DFT results

formula & space group & system & experimental value & theory & result \\
\hline
tetragonal Ca$_{2}$MgZn$_{4}$Si$_{3}$ & P$\bar{4}$m2 & - & - & r²SCAN & unscreened plasma energy of free electrons 3.80 eV; least unscreened plasma energy over polarisations 1.49 eV; lowest plasmon 13.79 eV; sunlight absorbed by an opaque piece 48 %; daylight through a 10 nm film 21 %; width of hyperbolic range 0.62 eV \\
rhombohedral CdBeZn$_{2}$S$_{4}$ & R3m & in the unit cell of MgBeZn$_{2}$S$_{4}$ & - & HSE & calculated smallest direct gap 3.065 eV \\
tetragonal BaIr$_{2}$B$_{2}$ & I4/mmm & - & - & r²SCAN & reflectance (450 nm) 35 %; reflectance (550 nm) 36 %; reflectance (633 nm) 33 %; reflectance (650 nm) 33 % \\
MgAl$_{2}$O$_{4}$ (100)/Cs$_{2}$O (10$\bar{1}$4) heterointerface & - & - & - & r2SCAN+rVV10 with HSE06 band edges & valence offset (film less substrate) -4.24 eV; conduction offset (film less substrate) 0.762 eV \\
BaAgBiCl6 & P-31c & - & - & r2SCAN+rVV10 & field gradient Vzz (Ag) 1.97 ×10²¹ V/m²; field gradient's asymmetry (Ag) 0.00; field gradient Vzz (Ba) 6.57 ×10²¹ V/m²; field gradient's asymmetry (Ba) 0.00; quadrupole coupling size (Ba) 37.5 MHz; highest NQR line (Ba) 18.8 MHz \\
orthorhombic MgGaF$_{5}$ & C222$_{1}$ & $\mathrm{Sn_{Ga}}$ center, at the allowed chemical potentials that minimize its formation energy & - & r2SCAN with HSE06 band edges & formation energy with Fermi level in mid gap -0.22 eV \\
SrCa3Si2 & Pmc21 & - & - & r²SCAN & shear modulus 24.0 GPa; Young's modulus 59.5 GPa; Poisson ratio 0.24; density 2.52 g/cm³; hydrostatic bulk modulus 38.0 GPa; universal anisotropy index 0.18 \\
rhombohedral dicalcium nitride (Ca$_{2}$N) & R$\bar{3}$m & $\mathrm{P_{N}}$ center, on 1 of 16 sublattice sites & - & DFT-LDA & substitution energy 1.09 eV \\
Cu3Ga3Te4Se2 & C2 & F on Se's site, site 2a at 0 0.25 0, in the growth that favours it most & - & r2SCAN+rVV10 with HSE06 band edges & formation energy with Fermi level at valence band top (charge +1) 1.22 eV; formation energy with Fermi level at valence band top (charge 0) 2.23 eV; formation energy with Fermi level at valence band top (charge -1) 2.64 eV \\
L12 TaRh$_{3}$ & Pm$\bar{3}$m & - & - & the RPA on formation and cohesion (on r2SCAN's orbitals) & cohesive energy by the RPA 6.87 eV per atom; formation energy by the RPA -0.618 eV per atom \\
magnesite (MgCO3) & R-3c & - & - & derived from diffusion Monte Carlo on cohesion (with LDA's fixed nodes) and from the RPA on formation and cohesion (on r2SCAN's orbitals) & shortfall of the RPA's cohesive energy 0.32 eV per atom \\
Ba2Bi2O5 & P21/c & - & - & r2SCAN+rVV10 & depth of the self-trapped hole's level 1.02 eV; hole self-trapping energy 0.304 eV \\
orthorhombic C$_{2}$H$_{5}$Li$_{2}$NO$_{6}$S & Pna2$_{1}$ & - & - & r2SCAN+rVV10 shifted to the HSE06 gap & refractive index at long wavelengths 1.57; electronic permittivity 2.46; refractive index at 589 nm 1.58; birefringence at long wavelengths 0.078; birefringence at 589 nm 0.083; Abbe number 76 \\
C8H5F & P21 & - & - & r2SCAN+rVV10 & energy above hull 354 meV/atom; cohesive energy 5.28 eV/atom; density 1.40 g/cm³ \\
tetragonal La$_{2}$Cu$_{4}$Ge$_{3}$Si & P$\bar{4}$m2 & - & - & r²SCAN & colour CIELAB (L*) 76; colour CIELAB (a*) 0.00; colour CIELAB (b*) 0.00; colour CIELAB (C*) 0.00 \\
orthorhombic Nb$_{4}$Cr$_{2}$Si$_{5}$ & Ibam & - & - & r²SCAN & net magnetic moment 0.00 μB/atom \\
ZrSi2-type hafnium disilicide & - & - & - & r²SCAN & compliances at 0 K (S11) 4.89 1/TPa; compliances at 0 K (S22) 6.53 1/TPa; compliances at 0 K (S33) 4.05 1/TPa; compliances at 0 K (S12) -1.60 1/TPa; compliances at 0 K (S13) -1.16 1/TPa; compliances at 0 K (S23) -1.13 1/TPa \\
orthorhombic Sr$_{2}$CaP$_{2}$ & Cmc2$_{1}$ & - & - & LAK & density 3.03 g/cm³; energy above competing phases 29 meV/atom \\
tetragonal ZrNb$_{2}$Ga$_{2}$ & P4/mbm & - & - & r²SCAN & mean Bader charge (Zr) 1.16 e; mean Bader charge (Nb) 0.52 e; mean Bader charge (Ga) -1.09 e \\
orthorhombic Ba$_{3}$Bi$_{4}$ & Fdd2 & - & - & r2SCAN+rVV10 & mean Bader charge (Ba) 1.27 e; mean Bader charge (Bi) -0.95 e \\
triclinic zinc pyrophosphate (Zn$_{2}$P$_{2}$O$_{7}$) & P$\bar{1}$ & - & Zn2P2O7 (C2/c): formation enthalpy -600 kcal/mol, or -2.365 eV/atom (single crystal, 298.15 K) & r²SCAN & formation energy -2.18 eV/atom \\
tetragonal manganese tetrafluoride (MnF$_{4}$) & P4$_{2}$/mnm & - & - & HSE & sizes of the largest moments within atomic spheres (Mn) 2.39 μB \\
monoclinic PdV$_{2}$Se$_{4}$S$_{2}$ & C2/m & - & - & r2SCAN+rVV10 & shear modulus 22.7 GPa; Young's modulus 58.3 GPa; Poisson ratio 0.28; density 5.63 g/cm³; hydrostatic bulk modulus 37.5 GPa; universal anisotropy index 2.9 \\
orthorhombic La$_{8}$RhAl$_{2}$ & Immm & - & - & r²SCAN & colour CIELAB (L*) 83; colour CIELAB (a*) 2; colour CIELAB (b*) 2; colour CIELAB (C*) 2 \\
rhombohedral Ba$_{2}$Ni(BO$_{3}$)$_{2}$ & R$\bar{3}$m & - & - & r2SCAN+U & mean Bader charge (Ba) 1.60 e; mean Bader charge (Ni) 1.41 e; mean Bader charge (B) 2.38 e; mean Bader charge (O) -1.56 e \\
PtSi/AlAs (110) stack & - & - & - & r²SCAN & interface energy 0.75 J/m² \\
trigonal HfZr$_{3}$Sb$_{4}$ & P3m1 & - & - & r²SCAN & interband ε2 (3 eV) 13; interband ε2 (5 eV) 10 \\
stannite-type Cu$_{2}$CdSiTe$_{4}$ & - & temperature: 600, carriers: electrons, doping: 19 & - & strained cells' stresses (r2SCAN+rVV10) & longitudinal modulus, as AMSET was given it 88 GPa \\
diamond cubic silicon & Fd$\bar{3}$m & ($\mathrm{Ga_{Si}}$–$\mathrm{Mn_{i}}$) defect complex & - & r²SCAN & transition level above valence band (+1/0) 0.47 eV \\
tetragonal Sr$_{2}$Ga$_{7}$Ge & P$\bar{4}$m2 & - & - & r²SCAN & wavelength (dip in reflectance) 520 nm; reflectance (dip in reflectance) 57 % \\
monoclinic Lu$_{4}$Te$_{5}$S & Pm & - & - & PET-MAD-S 1.6 (machine-learned potential) & bulk modulus 35 GPa \\
monoclinic Y$_{2}$HfO$_{5}$ & C2/c & - & - & HSE & net magnetic moment 0.00 μB/atom \\